First-principles data

| Formula | Space group | Theory | Electronic permittivity by r2SCAN |
|---|---|---|---|
| RbBr3 | R-3m | DFT-r2SCAN | 3.73 |
| Ba2LuSbO6 | Fm-3m, no. 225 | DFT-r2SCAN | 4.03 |
| NaSrAs | P-62m | DFT-r2SCAN | 7.28 |
| LiBO2 | Pca21 | DFT-r2SCAN | 2.81 |
| CsGaTe2 | C2/c, no. 15 | DFT-r2SCAN | 5.23 |